First-principles data

We ran HSE06 on a phosphorus atom occupying an oxygen site in a-Ga2O3 (averaged over sites) (remark: this method failed its lab check; a learned potential made the glass) and found that its (1+/0) donor level above the valence band is 3.35 eV, its (1+/0) donor level below the conduction band is 0.40 eV, its (0/1−) acceptor level above the valence band is 2.38 eV, its (0/1−) acceptor level below the conduction band is 1.37 eV, its (1+/1−) transition level above the valence band is 2.87 eV and its (1+/1−) transition level below the conduction band is 0.88 eV.
When orthorhombic ThSe2 (001) on a cubic GaAs (111)A substrate, lattice match 2 is calculated with r2SCAN+rVV10, the interfacial work of separation is 0.703 J m-2, the shortest film–substrate distance is 2.48 Å and the interfacial dipole energy is 0.191 eV.
When CoNi2Ir in Pmm2 is calculated with r2SCAN, the D(E_F) is 1.06 per eV per atom.
When K3Pb5ThF17 in P1, No. 1 is calculated with r2SCAN, the dS/dΩ of the strongest Raman line with ω > 50 cm⁻¹ is 7.6 10⁻⁹ per cm and steradian, the total Raman scattering efficiency above 50 cm⁻¹ (excluding LO modes) is 135.1 10⁻⁹ per cm and steradian, the area fraction of the strongest peak in the Raman spectrum is 6 % and the highest Γ-point phonon frequency without LO–TO splitting is 457 1/cm.
When Ti5CuBi3 in P6_3/mcm, No. 193 is calculated with r2SCAN, the D(E_F) is 0.55 per eV per atom.
When C5H5BF4KNO in Pbcm, No. 57 is calculated with r2SCAN+rVV10 (remark: without LO-TO splitting), the highest optical phonon frequency at Γ is 3537 1/cm.
We ran r2SCAN+rVV10 on amorphous antimony-selenium-sulfur (32 at.% Sb, 63 at.% Se and 5 at.% S) (remark: a learned potential made the glass; this method failed its lab check; its conductivities tend to be low) and found that its Allen-Feldman thermal conductivity at room temperature is 0.168 W m-1 K-1 and its thermal diffusivity D at room temperature is 0.125 mm²/s.
When O on N's site in AgC3N2H6S in P-1 (site 2i at 0.4 0.26 0.93) is calculated with r2SCAN+rVV10 with HSE06 band edges (remark: further charges may be stable), the ZPL energy for hole capture by the -1 charge state is 2.23 eV, the reorganization energy for hole capture by the q = -1 defect is 0.88 eV, the vertical emission energy for radiative hole capture by the -1 state is 1.34 eV and the emission FWHM at room temperature for hole capture in charge state -1 is 0.57 eV.
We ran PET-OMat-S (machine-learned potential) on HfCr3Al2C2 in P3m1, No. 156 and found that its arithmetic mean of the Voigt and Reuss shear moduli is 103.0 GPa, its E_Hill is 249.2 GPa, its C11 is 260.9 GPa, its C12 is 54.59 GPa, its C13 is 96.34 GPa and its C33 is 275.1 GPa.
When ordered GaTe0.5S0.5 in P-6m2, No. 187 (P3m1 configuration, 0% heteroatomic pairs) is calculated with PBEsol+D3(BJ) (remark: doubtful: it includes the strain energy of another functional's geometry), the formation energy from the elements is -0.4 eV atom⁻¹.
We ran r2SCAN+rVV10 with HSE06 band edges on a film of trigonal TiTe2 (0001) on rhombohedral ZrCl2 (0001) (remark: this method failed a lab check: a barrier's change between two metals on one substrate) and found that its electron barrier height is 1.17 eV and its hole barrier height is 0.195 eV.
When Ba3CrO6 in Cmc21 is calculated with r2SCAN, the modulus of rigidity (G) is 15.6 GPa, the Young's modulus is 40.9 GPa, the ν is 0.32, the calculated density is 4.61 g/cm3, the bulk modulus (K) is 36.1 GPa and the universal anisotropy index (5G_V/G_R + K_V/K_R − 6) is 0.34.
When Hf2ZrS2Se4 in C2/m (-3% biaxial strain in the (001) plane, other dimensions held) is calculated with rVV10 (remark: without LO-TO splitting), the highest optical phonon frequency at Γ is 308 1/cm.
We ran r2SCAN on RbMnH3 in P6_3/mmc, No. 194 (remark: With all its spins parallel, the crystal lies 34 meV per spin above this order in r2SCAN, which is far less than in the model. So its spins don't follow the model, and none of these values can be relied on) and found that its magnetic ordering temperature in the mean-field approximation is 863 K and its Curie–Weiss temperature is -911 K.
We ran r2SCAN+rVV10 on iodine(I) bromide in Cmcm, No. 63 and found that its formation energy relative to the convex hull is 0.0 meV atom⁻¹, its E_coh per atom is 1.54 eV atom⁻¹, its calculated density is 4.71 g/cm3 and its formation energy E_f calculated with spin–orbit coupling (SOC) is -0.077 eV atom⁻¹. Experimentally, IBr (Cmc21) has a density of 4.42 g/cm³ (298 K) and a formation enthalpy of -0.0544 eV/atom (298 K).
When LaRu4B4 in P42/n is calculated with r2SCAN, the ε″ (interband, 3 eV) is 22 and the ε″ (interband, 5 eV) is 9.5.
We ran r2SCAN+rVV10 on Cu6NbVTe8 in P-42m and found that its n(Cu 3d) per atom summed over filled states is 9.8, its centroid of the occupied Cu 3d PDOS (E_VBM = 0) is -2.73 eV, its n(Nb 4d) per atom summed over filled states is 4.4, its centroid of the occupied Nb 4d PDOS (E_VBM = 0) is -2.68 eV, its n(V 3d) per atom summed over filled states is 4.0 and its centroid of the occupied V 3d PDOS (E_VBM = 0) is -1.89 eV.
We ran r2SCAN on CsBiZnF6 in P-31c, No. 163 and found that its in-plane (ab) hole effective mass is 6.0 m_e.
When AgIn2F7 in R-3m, No. 166 is calculated with r2SCAN, the electron density-of-states effective mass is 0.43 m_e, the effective density of states for electrons at room temperature is 7e+18 cm^-3, the energy of the next conduction band above the lowest one is 1.62 eV, the hole effective mass is 16 m_e, the valence-band density-of-states effective mass is 25 m_e and the effective density of states for holes at room temperature is 3.2e+21 cm^-3.
When FeCoNi4S8 in I-4m2, No. 119 is calculated with OFR2, the N(E) within ~0.4 eV of E_F is 0.535 states/eV per atom.
When Ba2LuSi2O2S4F3 in P4/mmm, No. 123 is calculated with an estimate of Ce³⁺'s light (r2SCAN+U ΔSCF and a learned potential's force constants, scaled to measurement), the predicted energy of the 5d–4f luminescence of Ce³⁺ is 2.47 eV.
When Fr2RbBiH2F4 in I4/mmm is calculated with PET-MAD-S 1.6 (machine-learned potential), the cell volume per atom is 24 Å^3/atom.
We ran r2SCAN on Mg3TeO6 in R-3 and found that its vibrational Helmholtz energy A_vib at 50 K is 75 meV atom⁻¹, its vibrational Helmholtz energy A_vib at 100 K is 75 meV atom⁻¹, its vibrational Helmholtz energy A_vib at 200 K is 69 meV atom⁻¹, its vibrational Helmholtz energy A_vib at 298 K is 56 meV atom⁻¹, its vibrational Helmholtz energy A_vib at 600 K is -16 meV atom⁻¹ and its vibrational Helmholtz energy A_vib at 1000 K is -167 meV atom⁻¹.
When Ca3Ni2Si4 in C2/m, No. 12 is calculated with r2SCAN, the C44 is 50.5 GPa, the C55 is 36.9 GPa, the C66 is 44.8 GPa, the C15 is 5.0 GPa, the C25 is -21.9 GPa and the C35 is 3.0 GPa.
When MgZr6In in Pm-3, No. 200 is calculated with r2SCAN, the C11 is 180 GPa, the C12 is 48.2 GPa and the C44 is 41.0 GPa.
We ran r2SCAN+rVV10 on Sc2SeTe2 in R-3m, No. 166 and found that its minimum optical phonon frequency ω_min at the Γ point (imaginary modes negative) is 54.65 1/cm.
When GaAl3N3As in Pm (+1.6% uniaxial strain along [100]) is calculated with r2SCAN, the minimum optical phonon frequency ω_min at the Γ point (imaginary modes negative) is 97.84 1/cm.
When Hf6MnCo5 in Cmmm, No. 65 is calculated with r2SCAN, the average partial charge on hafnium by Bader partitioning is 1.33 e, the average partial charge on manganese by Bader partitioning is -1.26 e and the average partial charge on cobalt by Bader partitioning is -1.35 e.
When AgNbS2 in P6_3/mmc, No. 194 is calculated with r2SCAN, the formation energy from the elements is -0.9 eV atom⁻¹.
We ran r2SCAN+U on NaMoO(P2O7) in P2_12_12_1, No. 19 and found that its average partial charge on sodium by Bader partitioning is 0.92 e, its average partial charge on molybdenum by Bader partitioning is 2.71 e, its average partial charge on phosphorus by Bader partitioning is 3.89 e and its average partial charge on oxygen by Bader partitioning is -1.42 e.
When TlAlSe2 in I4/mcm, No. 140 is calculated with r2SCAN+rVV10, the n(Tl 6s) per atom summed over filled states is 1.8, the centroid of the occupied Tl 6s PDOS (E_VBM = 0) is -4.45 eV, the n(Tl 6p) per atom summed over filled states is 1.0, the n(Al 3p) per atom summed over filled states is 1.6, the n(Se 4p) per atom summed over filled states is 4.6 and the centroid of the occupied Se 4p PDOS (E_VBM = 0) is -2.25 eV.
We ran HSE06 on Zn3RhGa2 in Immm, No. 71 and found that its N(E) within ~0.2 eV of E_F is 0.293 states/eV per atom.